[r²SCAN] MnIrGe2 (No. 59): energy above hull = 147 meV/atom, cohesive energy = 4.70 eV/atom, states at Fermi level = 0.38 per eV per atom, unenhanced Sommerfeld coefficient = 3.56 mJ/(mol K²), density = 11.04 g/cm³, formation energy with spin-orbit coupling = -0.157 eV/atom